{"compound": "Lu4Ti3O12", "space_group": "No. 148", "method": "SevenNet-0+D3(BJ) (machine-learned potential)", "conventional cell volume (hexagonal axes, 57 atoms) [Å³]": 623.8}
{"compound": "zinc-blende cadmium telluride", "method": "DFT (LDA)", "unit cell volume [Å³]": 263.7, "number of atoms in the cell": 8, "volume per atom [Å³]": 32.96}
{"compound": "SnSi2", "space_group": "No. 191", "method": "DFT-PBE", "unit cell volume (Z = 1) [Å³]": 61.37}
{"compound": "SnWO5", "space_group": "I4mm", "method": "DFT-r2SCAN", "conventional cell volume [Å³]": 260.8, "number of atoms in the cell": 14}